Simulation summary

## tetragonal NaLi2TaTe4 (P-42m)
r²SCAN+rVV10 results
conventional cell volume: 318.8 Å³
number of atoms in the cell: 8

## CaBr2 (Fm-3m)
r2SCAN meta-GGA results
cell volume: 362.5 Å³
number of atoms in the cell: 12

## LaLu2NiAl3Ge2 (Amm2)
PET-OMat-S (machine-learned potential) results
cell volume (18 atoms): 355.2 Å³
volume per atom: 19.74 Å³

## monoclinic Y4ZrScZn6 (C2/m)
r2SCAN meta-GGA results
unit-cell volume: 508.2 Å³
number of formula units Z: 2
volume per atom: 21.18 Å³

## trigonal NiCuAl4 (P-3m1)
GGA-PBEsol results
conventional cell volume (Z = 1): 83.96 Å³

## tetragonal ordered Zr2Zn0.5Cd0.5 (P4/nmm)
GGA-PBEsol results
cell volume V (12 atoms): 245.5 Å³

## trigonal CoCu3Sn4 (P-3m1)
HSE06 hybrid DFT results
unit-cell volume (Z = 1): 145.5 Å³

## rhombohedral Li3Mg3Cu (R3m)
r2SCAN meta-GGA results
unit cell volume (hexagonal axes, Z = 3): 386.8 Å³

## orthorhombic Mg2TlInI8 (Cmmm)
GGA-PBEsol results
cell volume (24 atoms): 916.9 Å³
volume per atom: 38.20 Å³

## Fe3Ir2 (I4/mmm)
r2SCAN meta-GGA results
unit cell volume: 131.4 Å³
number of formula units Z: 2
volume per atom: 13.14 Å³

## KCNO (Pbcm)
GGA-PBEsol results
conventional cell volume: 255.3 Å³
number of atoms in the cell: 16

## BiAlPAs (R3m)
HSE06 hybrid DFT results
volume of the conventional unit cell (hexagonal axes, Z = 6): 659.6 Å³
volume per atom: 27.48 Å³

## trigonal Ag3Te2 (P-3m1)
r2SCAN meta-GGA results
volume of the unit cell: 123.2 Å³
number of formula units Z: 1
volume per atom: 24.65 Å³

## B2 ruthenium aluminide
GGA-PBE results
volume of the unit cell: 27.10 Å³
number of formula units Z: 1
volume per atom: 13.55 Å³

## beta-cristobalite silica (I-42d)
non-SCC DFTB (tight binding) results
volume of the unit cell (Z = 4): 168.9 Å³

## monoclinic FeCo2Pt3 (C2/m)
PET-OMat-S (machine-learned potential) results
volume of the unit cell (12 atoms): 163.9 Å³

## orthorhombic Sc8BiSbTe6 (Fmm2)
r2SCAN meta-GGA results
cell volume V (Z = 4): 1669 Å³

## aluminum
revPBE+D3 results
cell volume (4 atoms): 61.56 Å³
volume per atom: 15.39 Å³

## monoclinic Fe2TiS4 (C2/m)
r2SCAN meta-GGA results
cell volume: 235.2 Å³
number of formula units Z: 2

## rhombohedral cesium tungstate (R3m)
HSE06 hybrid DFT results
unit-cell volume (hexagonal axes): 664.6 Å³
number of atoms in the cell: 21

## rhombohedral Au2Pb5 (R-3m)
GGA-PBEsol results
unit-cell volume (hexagonal axes, Z = 3): 596.6 Å³

## hexagonal CaLa2Ag3Au3 (P-62m)
r2SCAN meta-GGA results
unit cell volume: 217.2 Å³
number of formula units Z: 1

## GeSi3O8 (C2)
SevenNet-l3i5 (machine-learned potential) results
conventional cell volume: 370.4 Å³
number of atoms in the cell: 24

## monoclinic zirconium trichloride (P2_1/m)
r²SCAN+D4 results
cell volume (Z = 4): 397.9 Å³

## monoclinic Pb3Zn3TeSe5 (Cm)
rVV10 results
cell volume V (24 atoms): 734.4 Å³

## monoclinic TaMoSiC3 (Cm)
GGA-PBEsol results
unit cell volume: 146.7 Å³
number of atoms in the cell: 12

## monoclinic BaPb5Br12 (C2/m)
r²SCAN+rVV10 results
unit cell volume: 1295 Å³
number of atoms in the cell: 36

## Ag2ScPd2 (C2/m)
PET-MAD-S 1.6 (machine-learned potential) results
unit cell volume: 167.2 Å³
number of formula units Z: 2

## rhombohedral Rb3Y3PtO8 (R-3m)
r2SCAN meta-GGA results
unit cell volume (hexagonal axes, Z = 3): 776.2 Å³

## tetragonal FeCoPd2P2 (P-4m2)
r2SCAN meta-GGA results
conventional cell volume (6 atoms): 75.09 Å³
volume per atom: 12.51 Å³

## chalcopyrite lithium aluminum telluride
r2SCAN meta-GGA results
cell volume V (Z = 4): 482.7 Å³

## ScVSi2 (Pmma)
GGA-PBE results
unit cell volume (8 atoms): 122.2 Å³
volume per atom: 15.28 Å³